Simulation summary

La₂MnSiO₆ (space group R3̄, no. 148) by r2SCAN+U => total magnetic moment per formula unit 0.00 μB